First-principles data

crystal & space group & case & functional & remark & result & observed \\
\hline
Ta2As & Pnnm, #58 & (010) surface plane, terminated by Ta over TaAs & r2SCAN & - & tensile surface stress τ averaged over in-plane directions 2.6 N/m & - \\
CaFe2O4-type SrY2O4 & - & - & r2SCAN with independent particles and HSE06's gap & - & reciprocal dispersive power 45.2; difference in optical absorption threshold between polarizations 0.18 eV; high-frequency dielectric constant ε_∞ in the independent-particle approximation 3.63; theoretical maximum solar cell efficiency for a film 500 nm thick 0.0 %; abs. coeff. (589 nm) 0.00 per μm & - \\
Cu3In2(PO4)4 & P21/c & - & r2SCAN & without LO-TO splitting & highest phonon wavenumber at q = 0 (without LO–TO splitting) 1166 cm-1 & - \\
ferroelectric LiTaO3 & R3c, #161 & Ca_Li, 1 in every 8 substituted & HSE06 & - & calculated energy gap between occupied and unoccupied states 0.000 eV & - \\
Yb2PdWO6 & C2/m & - & r2SCAN+U & - & V/N 13.0 Å3/atom & - \\
ScCoB4 & Pbam, #55 & neutral Va_Sc, Sc-rich conditions & r2SCAN & - & formation energy before geometry optimization 4.87 eV; variation of the total magnetic moment 0.0 μ_B & - \\
InAl2P2As & Cm & - & LDA & - & V/N 22.2 Å3/atom & - \\
Ni2FeSe4 & C2/m & - & r2SCAN & - & μ_0M_s 0.16 T; spin polarization P at the Fermi energy -62 % & - \\
Mg4GeN4 & P-1, #2 & - & HSE06 & - & calculated smallest direct gap 2.68 eV & - \\
Pr2SiO4Te & Pbcm, #57 & - & r2SCAN & - & theoretical density 6.34 g/cm3; energy above the lowest-energy combination of other phases -37 meV/atom & Pr2SiO4Te (α, orthorhombic): density 6.449 g/cm³ (single crystal, calculated from X-ray cell) \\
Hf2Pt2AlSb & I-42d & - & PET-OMAD-S (machine-learned potential) & - & V/N 20.2 Å3/atom & - \\
SbO(AsO4) & C2/c, #15 & - & HSE06 & - & electronic contribution to the dielectric constant 3.20; optical refractive index 1.79; linear birefringence 0.086; reflectance R (hν < E_g) 0.080; optical polarizability 9.48 Å³ per formula unit & - \\
In2GaAlSb2P2 & P1, #1 & - & r2SCAN+rVV10 & doubtful: it includes the strain energy of another functional's geometry & formation energy from the elements -0.32 eV atom⁻¹ & - \\
NiZr2Se6 & C2/m & - & r2SCAN+rVV10 & - & mean imaginary dielectric constant ε₂ due to interband transitions at wavelengths of 800 to 2500 nm 9.3 & - \\
KHg6 & Pnma, #62 & - & r2SCAN & - & Fermi-level DOS including spin-orbit effects 0.31 per eV per atom & - \\
K3Na(SO3)2 & P-3m1, #164 & - & r2SCAN & - & ab-plane hole mass 8.8 m_0; effective hole mass along the crystallographic c axis 44 m_0 & - \\
CrTiVSe4 & Cm, #8 & - & r2SCAN & - & modulus of rigidity 46 GPa; modulus of elasticity 113 GPa & - \\
ZnIn2Ga2As4Te & Cm, #8 & (30-2) surface plane & r2SCAN+rVV10 & - & surface energy per unit area 0.69 J m⁻² & - \\
Ba2Ir5B4 & Fmmm, #69 & - & r2SCAN & - & B_0 180 GPa & - \\
BaPt & P6_3/mmc, #194 & - & HSE06 with spin–orbit coupling & - & thermoelectric power of the undoped crystal at 300 K with density-of-states scattering -6 uV/K; thermoelectric power of the undoped crystal at 600 K with density-of-states scattering 3 uV/K; thermoelectric power of the undoped crystal at 900 K with density-of-states scattering 9 uV/K & - \\
P6/mmm LaZn5(10-10) on Fm-3m CaSe(100) & - & - & r2SCAN+rVV10 with HSE06 band edges & this method failed a lab check: a barrier's change between two metals on one substrate & electron injection barrier 0.91 eV; hole injection barrier 1.94 eV & - \\
HfFe4B2 & P4_2/mnm, #136 & - & r2SCAN & - & Fermi-level DOS including spin-orbit effects 0.50 per eV per atom; atomisation energy per atom including spin-orbit effects 5.57 eV atom⁻¹ & - \\
tetragonal PrSF(001)/cubic ZnS(110) & - & - & r2SCAN+rVV10 & - & work of separation W_sep 0.21 J m⁻²; minimum interfacial distance 2.79 Å; interface dipole Δ -0.36 eV & - \\
Mg0.75Ni1.25GeO4 & Fd-3m, #227 & random-alloy phase & r2SCAN+U & - & mean nearest-neighbour Ni–O distance 2.06 Å; mean nearest-neighbour Mg–O distance 2.06 Å & - \\